Calculated properties

FeScTaO5 in P21/c / r2SCAN+U / total magnetic moment 0.00 μB/formula unit
Mg2Fe2Se5 in P21/m / r2SCAN+rVV10 / total magnetic moment 0.00 μB/formula unit
VW3Se5Te3 in P3m1 / rVV10 (remark: another spin order may be lower) / total magnetic moment 0.90 μB/formula unit
Co4NiRh in P21/m / DFT-r2SCAN / total magnetic moment 9.01 μB/formula unit
ZrPdSn in F-43m / DFT-r2SCAN / total magnetic moment 0.00 μB/formula unit
distrontium rhodate (Sr2RhO4) in I41/acd / DFT-r2SCAN (remark: the magnetic order is undecided) / total magnetic moment 1.00 μB/formula unit
Mn2Co3Zn in P-3m1 / DFT-r2SCAN (remark: another spin order may be lower) / total magnetic moment 8.65 μB/formula unit
Sm2Au2In in Cmmm / DFT-PBEsol (remark: another spin order may be lower) / total magnetic moment 11.76 μB/formula unit
YMnSb3 in Pbcm / DFT-r2SCAN / total magnetic moment 3.19 μB/formula unit
D022 TaPd3 in I4/mmm / r2SCANh / total magnetic moment 0.00 μB/formula unit
Li3NbS4 in P-43m / r2SCAN+D3 / total magnetic moment 0.00 μB/formula unit
Cu2CdPbO4 in P4mm / rev-vdW-DF2 / total magnetic moment 0.19 μB/formula unit